Calculated properties

SrZrO3–K0.5Na0.5Ta0.5Nb0.5O3 heterointerface, pseudomorphic on LaScO3(001) / a dielectric-dependent hybrid + SOC (remark: this method failed a lab check: barrier for electrons) / conduction band offset (K0.5Na0.5Ta0.5Nb0.5O3 relative to SrZrO3) -2.08 eV
monoclinic C8H20Br2CoN4O4 (No. 14) / r2SCAN+rVV10 / E_form -0.24 eV/atom
tetragonal PuSbSe (No. 129) / r2SCAN+rVV10 / cohesion energy 4.47 eV/atom / mass density 9.57 g/cc / DFT+SOC formation energy -1.372 eV/atom
monoclinic AsClEuO2 (No. 11) / r2SCAN / opposite-spin valence band edge below the VBM 3.33 eV / opposite-spin conduction band edge above the CBM 0.07 eV
Ga3Al5As4Bi4 (R3m) / PBEsol / bulk elastic modulus 53 GPa
cubic AlP(110) with a thortveitite-type In2Si2O7(110) overlayer / r2SCAN+rVV10 with HSE06 band edges / valence band offset (In2Si2O7 relative to AlP) -3.04 eV / conduction band offset (In2Si2O7 relative to AlP) -0.53 eV
ullmannite-type IrSbSe (P213) / DD-r2SCANH with spin-orbit coupling / DD-r²SCANH direct–fundamental gap difference E_g,dir − E_g 0.17 eV
monoclinic monocalcium aluminate (No. 11), Na-for-Al substitution (site 1 of 2), 1 in 8 / r2SCAN+rVV10 / net magnetic moment of the simulation cell (spin only) 2 Bohr magnetons / largest on-site spin moment 0.529 Bohr magnetons
tetragonal K2S4SnSr (No. 121) / SevenNet-0+D3(BJ) (machine-learned potential) / lowest zone-centre optic mode frequency (negative when imaginary) 62.00 cm^-1
orthorhombic Cu3O5Sr2 (No. 65), at 300 K / r2SCAN / median heat-carrier speed in the least thermally conductive direction 2.0 km/s / κ-weighted median phonon lifetime for transport along the least conductive direction 5.7 ps
trigonal At3FrK2 (No. 164) / r2SCAN+rVV10 / m_e* in the ab plane 0.28 m_0 / c-axis electron effective mass 0.27 m_0
rhombohedral B4Cr3O12Pb (No. 155) / r2SCAN+U / NN B–O separation 1.37 Å / NN Cr–O separation 1.93 Å / NN Pb–O separation 2.43 Å
tetragonal CGaTi2V (No. 123) / r2SCAN / NN V–C separation 1.98 Å / NN Ti–C separation 2.08 Å / NN Ti–Ga separation 2.87 Å
K2TlInCl8 (I-4), at 2 GPa / PBEsol (remark: without LO-TO splitting) / highest phonon wavenumber at q = 0 (without LO–TO splitting) 319 cm^-1
ZrSe2 (P63mc) / r2SCAN + SOC (remark: The undoped crystal's own electrons and holes change the coefficient by 10 μV/K or more up to 10¹⁸ per cm³ at 600 K and up to 10¹⁹ at 900 K, and the second set's often at heavier doping and lower temperature too. Those values hang on the gap, and on giving electrons and holes the same relaxation time. r2SCAN usually makes a gap too narrow. HSE06 gives these bands a gap of 0.92 eV) / 600 K conductivity-to-relaxation-time ratio (undoped) 0.045 ×10¹⁸ per Ω m s / 900 K conductivity-to-relaxation-time ratio (undoped) 0.56 ×10¹⁸ per Ω m s
BaAg2AlTe4 (I-42m) / r2SCAN+rVV10 / ρ × λ (worst axis) 69.0 ×10⁻¹⁶ Ω m²
Im-3m Fe(100) on I-42d CaGeN2(001) / r2SCAN+rVV10 (remark: this method failed a lab check: work of separation) / W_sep 2.64 J/m²
tetragonal Ga2OY4 (No. 139) / MACE-MPA-0 (machine-learned potential) / E_form -1.23 eV/atom
SrCu2SiSe2Te2 (C2) / r2SCAN (remark: without LO-TO splitting) / highest phonon wavenumber at q = 0 (without LO–TO splitting) 398 cm^-1
monoclinic Ba3Nb4O15Ti (No. 7) / r2SCAN / number of 5p electrons per barium atom in filled states 5.9 / centroid of the occupied Ba 5p PDOS (E_VBM = 0) -10.60 eV / number of 3d electrons per titanium atom in filled states 2.0 / centroid of the occupied Ti 3d PDOS (E_VBM = 0) -2.78 eV / number of 4d electrons per niobium atom in filled states 2.5 / centroid of the occupied Nb 4d PDOS (E_VBM = 0) -3.76 eV
hexagonal lanthanum oxide, +3% shear strain between [1-100] and [0001] / TASK (remark: doubtful) / hole conductivity effective mass (directional harmonic mean) 2.123 m_0
tetragonal Ni4P2Yb (No. 136) / r2SCAN / average partial charge on ytterbium by Bader partitioning 1.47 e / average partial charge on nickel by Bader partitioning 0.01 e / average partial charge on phosphorus by Bader partitioning -0.75 e
monoclinic C4H9CdCl3N2O (No. 14) / HSE06 / computed bandgap energy 5.42 eV
hexagonal MnNiSi, at 3 GPa / PBEsol / lattice parameter a 3.890 Å / lattice constant c 5.013 Å / mass density 7.164 g/cc / nearest-neighbor distance averaged over all atoms 2.333 Å / shortest Ni–neighbor distance in the first coordination shell 2.246 Å / longest Ni–neighbour distance in the first coordination sphere 2.572 Å; vs experimental value: MnNiSi (hexagonal Ni2In type, P63/mmc) at ambient pressure: a = 4.04, c = 5.38 Å (1273 K)
triclinic C6H20FeN14O8 (No. 2) / r2SCAN+rVV10 / stiffness coefficient c11 23.8 GPa / stiffness coefficient c12 9.4 GPa / stiffness coefficient c13 13.7 GPa / stiffness coefficient c22 35.2 GPa / stiffness coefficient c23 24.2 GPa / stiffness coefficient c33 112 GPa
paralaurionite (lead hydroxychloride), vacant Cl site / r2SCAN+rVV10 with HSE06 band edges / zero-phonon line for hole capture in charge state 0 2.86 eV / Franck–Condon shift for hole capture at charge 0 1.12 eV / mean phonon energy ħω for hole capture at q = 0 30 meV / classical hole capture barrier (q = 0) 0.68 eV / PL band maximum ħω_max for radiative capture of a VBM hole in charge state 0 1.74 eV / emission FWHM at 300 K for hole capture in charge state 0 0.60 eV
orthorhombic Co3Sn5Y2 (No. 36) / r2SCAN / Y 4d contribution to N(E_F) in states per eV per Y atom 0.44 / Co 3d contribution to N(E_F) in states per eV per Co atom 0.96 / Sn 5s contribution to N(E_F) in states per eV per Sn atom 0.036 / Sn 5p contribution to N(E_F) in states per eV per Sn atom 0.24
cubic FeRuSiTi (No. 216), P-for-Si substitution / HSE06 / (+1/0) thermodynamic transition level above the valence band edge 0.89 eV / (+1/0) thermodynamic transition level below the conduction band edge 0.48 eV
tetragonal CuIr4La2Si3 (No. 115) / r2SCAN / average partial charge on lanthanum by Bader partitioning 1.63 e / average partial charge on iridium by Bader partitioning -1.47 e / average partial charge on copper by Bader partitioning 0.11 e / average partial charge on silicon by Bader partitioning 0.84 e
monoclinic As2O8PuTl (No. 12) / r2SCAN / computed bandgap energy 1.02 eV
K2In2S3Te (C2), +2% biaxial strain in the (010) plane / HSE06 / computed bandgap energy 2.75 eV
K2Al2Si3O10 (Fdd2) / r2SCAN (remark: signs depend on the cell's orientation) / piezoelectric constant e15 0.46 C/m2 / piezoelectric constant e24 -0.04 C/m2 / piezoelectric constant e31 0.00 C/m2 / piezoelectric constant e32 0.30 C/m2 / piezoelectric constant e33 0.94 C/m2